{"formula": "NpLa₂O₆", "sg": "C2/m, monoclinic", "xc": "r2SCAN", "magnetic moment [μB per formula unit]": 1.00}
{"formula": "Cs2ZnSiTe4", "sg": "C2", "xc": "r2SCAN+rVV10", "magnetic moment [μB per formula unit]": 0.00}